Within HSE06, orthorhombic TaZr2MoP4 (Pmm2) is found to have a volume of the conventional unit cell (8 atoms) of 133.1 Å³ and a volume per atom of 16.64 Å³.
Within r²SCAN+rVV10, triclinic C14H14O3 (P-1) is found to have a cell volume (Z = 2) of 514.6 Å³.
tetragonal FeNi9Ge2 (P4/mmm) was studied in r²SCAN, where its conventional cell volume (Z = 1) equals 131.9 Å³.
tetragonal La2Bi2TeSe (P4mm) was studied in r²SCAN+rVV10, where its cell volume V equals 186.2 Å³, its number of atoms in the cell equals 6 and its volume per atom equals 31.03 Å³.
tetragonal Ca2PdAg (P4/mmm) was studied in r²SCAN, where its unit cell volume equals 93.12 Å³ and its number of atoms in the cell equals 4.
RhPb2 (Fm-3m) was studied in OFR2, where its unit cell volume equals 283.8 Å³ and its number of formula units Z equals 4.
SiC3 (Cc) was studied in LDA, where its cell volume V equals 115.2 Å³ and its number of atoms in the cell equals 16.
trigonal Pb2H3I (P-3m1) was studied in PET-OMat-S (machine-learned potential), where its conventional cell volume equals 116.6 Å³ and its number of formula units Z equals 1.
AlPS4 (I222) was studied in MACE-MPA-0+D3(BJ) (machine-learned potential) (remark: doubtful: it relaxed to a cell whose proportions differ from the given one's by over 8%), where its unit cell volume equals 289.4 Å³ and its number of atoms in the cell equals 12.
Within rSCAN, hexagonal thallium monoselenide (TlSe) (P6_3/mmc) is found to have a unit cell volume (Z = 2) of 132.5 Å³ and a volume per atom of 33.12 Å³.
Within r²SCAN, tetragonal NaAl12 (I4/mmm) is found to have a unit cell volume (Z = 2) of 457.1 Å³.
Within vdW-DF3-opt1, monoclinic Hf4S7Te (Pm) is found to have a volume of the conventional unit cell of 275.2 Å³, a number of formula units Z of 1 and a volume per atom of 22.93 Å³.
Within PET-OMat-S (machine-learned potential), CaCu4As2 (P42/mnm) is found to have a unit cell volume (14 atoms) of 221.9 Å³.
orthorhombic silver gallium sulfide (AgGaS2) (Pna2_1) was studied in HSE06, where its unit cell volume equals 349.6 Å³ and its number of formula units Z equals 4.
tetragonal Sc2NbAs3 (I4/mmm) was studied in r²SCAN, where its unit cell volume equals 234.2 Å³, its number of atoms in the cell equals 12 and its volume per atom equals 19.52 Å³.
Within BEEF-vdW, trigonal TeAsF (P3m1) is found to have a conventional cell volume (Z = 1) of 69.39 Å³.
monoclinic Hf2TiVO8 (Cm) was studied in PBEsol, where its unit cell volume (24 atoms) equals 315.1 Å³.
Within r²SCAN, rhombohedral NaInS2 (R3m) is found to have a volume of the conventional unit cell (hexagonal axes, 12 atoms) of 255.7 Å³.
Within PET-OMAD-S (machine-learned potential), orthorhombic Rh2ZnPdBi8 (Cmmm) is found to have a cell volume V (24 atoms) of 613.1 Å³ and a volume per atom of 25.54 Å³.
orthorhombic WPdSi (Pnma) was studied in MACE-MPA-0 (machine-learned potential), where its unit cell volume (12 atoms) equals 166.6 Å³.
orthorhombic tin dioxide (SnO2) (C222_1) was studied in MACE-MPA-0 (machine-learned potential), where its conventional cell volume equals 559.4 Å³ and its number of formula units Z equals 8.
Within PBE, orthorhombic BaSnZr2O6 (Pmm2) is found to have a unit-cell volume (10 atoms) of 150.6 Å³.
monoclinic SrMg3PbN4 (Cm) was studied in PBEsol, where its unit cell volume (Z = 2) equals 262.3 Å³ and its volume per atom equals 14.57 Å³.
Within r²SCAN+U, cubic rubidium manganese fluoride is found to have a volume of the unit cell (5 atoms) of 76.40 Å³.
hexagonal Pa2HfSiN2 (P6_3/mmc) was studied in r²SCAN, where its conventional cell volume (Z = 2) equals 189.8 Å³.
Within rigid-ion Morse (force field), trigonal Ba3ZrTi2O9 (P-3m1) is found to have a volume of the unit cell (Z = 1) of 201.3 Å³ and a volume per atom of 13.42 Å³.
Within PET-OMAD-S (machine-learned potential), monoclinic Ti2In2N (C2/m) is found to have a cell volume V of 160.3 Å³ and a number of atoms in the cell of 10.
Within PBE, ZnCCo3 (Pm-3m) is found to have a cell volume of 52.02 Å³ and a number of atoms in the cell of 5.
Within HSE06, orthorhombic zinc tin phosphide (ZnSnP2) (Pmc2_1) is found to have a unit cell volume of 182.1 Å³, a number of atoms in the cell of 8 and a volume per atom of 22.76 Å³.
Within r²SCAN, tetragonal CsNa2TaSe4 (I-42m) is found to have a unit cell volume of 532.6 Å³ and a number of atoms in the cell of 16.
Within PBEsol, CoCuPd8 (Cmmm) is found to have a volume of the conventional unit cell (20 atoms) of 278.2 Å³.
tetragonal CoPt3Ni4 (P4/mmm) was studied in HSE06 (remark: doubtful: it relaxed to a cell whose proportions differ from the given one's by over 8%), where its unit cell volume equals 104.4 Å³ and its number of atoms in the cell equals 8.